Within r²SCAN+rVV10, ordered NaSn0.5Ge0.5Br3 (R3, no. 146) is found to have an energy separation ΔE to the next valence band of 0.99 eV. Within GGA-PBEsol, Tl2PdCl3Br (Amm2, no. 38) (+1.6% uniaxial deformation along [001], cell otherwise fixed) is found to have a lowest zone-centre optic mode frequency (negative when imaginary) of 31.28 cm⁻¹, an average high-frequency dielectric constant of 4.226 and a mean long-wavelength refractive index of 2.056. VTiGe4 (C2/m) was studied in optB88-vdW, where its DOS near EF (about ±0.2 eV) equals 0.591 states/eV per atom. Within HSE, Cs2RbLuF6 (Fm-3m) is found to have a calculated band gap of 8.12 eV.